Crystal, Space group, Method, Real part of the relative permittivity at 633 nm, Imaginary part of the dielectric function at 633 nm
monoclinic NbNi2Te3, P21/m, r2SCAN+rVV10, 8.7, 15
monoclinic Sn6AsTe3S2, C2/m, r2SCAN+rVV10, -6.2, 51
orthorhombic CrNiRhPt, Pmmm, r²SCAN, -3.8, 41
Hf2TiPdN, P4/mmm, r²SCAN, 4.6, 17